Simulation summary

We ran r2SCAN on Ir2NiGa in P4/mmm and found that its states at the Fermi level is 0.57 per eV per atom.